When In3O4 in Fd-3m is calculated with r2SCAN, the unit cell volume is 795.1 Å³ and the number of atoms in the cell is 56.